Computed values

Calculations on Mg2Au3PaO6 (P6322) with DFT (r2SCAN) yield a volume of the unit cell (Z = 2) of 337.2 Å³.

With SCAN+rVV10, we obtain for Sc5AsTe4 (#71) a volume of the unit cell (Z = 2) of 485.0 Å³ and a volume per atom of 24.25 Å³.

With DFT (r2SCAN), we obtain for WMn3B4 (#6) a volume of the unit cell of 72.48 Å³ and a number of atoms in the cell of 8.

With DFT (r2SCAN), we obtain for CaMgAl (#189) a volume of the unit cell of 231.7 Å³ and a number of formula units Z of 3.

With PET-OMAD-S+D3(BJ) (machine-learned potential), we obtain for 1T-HfSe2 (#164) a volume of the unit cell of 67.57 Å³, a number of atoms in the cell of 3 and a volume per atom of 22.52 Å³.

Calculations on Zr5InSb2 (#140) with r²SCAN+rVV10 yield a volume of the unit cell of 706.9 Å³ and a number of formula units Z of 4.

With r²SCAN+rVV10, we obtain for CoMnPN3 (P21) a volume of the unit cell (12 atoms) of 125.6 Å³.

Calculations on ScCuSn (P63mc) with hybrid DFT (HSE06) yield a volume of the unit cell of 115.1 Å³ and a number of atoms in the cell of 6.

With HSE06+D3, we obtain for Bi2S3 (R-3m) a volume of the unit cell (hexagonal axes, Z = 3) of 404.7 Å³.

Calculations on CsSnIBr2 perovskite (#123) with DFT-PBEsol yield a volume of the unit cell (Z = 1) of 206.4 Å³ and a volume per atom of 41.29 Å³.

With MACE-MPA-0+D3(BJ) (machine-learned potential), we obtain for Mg2ZnCdCl8 (#2) a volume of the unit cell of 268.3 Å³ and a number of formula units Z of 1.

Calculations on alpha-MoO3 (Pnma) with PET-MAD (a learned potential that was trained on r²SCAN), at its own relaxed structure and not DFT's yield a volume of the unit cell of 204.8 Å³ and a number of formula units Z of 4.

With DFT (r2SCAN), we obtain for HfAg (#129) a volume of the unit cell (Z = 2) of 76.88 Å³.

With r²SCAN+rVV10, we obtain for SrAl2Sb2 (#166) a volume of the unit cell (hexagonal axes) of 446.7 Å³ and a number of atoms in the cell of 15.

Calculations on Y2Pt2Ag (#71) with DFT-PBEsol yield a volume of the unit cell (Z = 2) of 206.6 Å³ and a volume per atom of 20.66 Å³.

With DFT (r2SCAN), we obtain for HfNi4Al3 (#123) a volume of the unit cell (Z = 1) of 102.9 Å³ and a volume per atom of 12.86 Å³.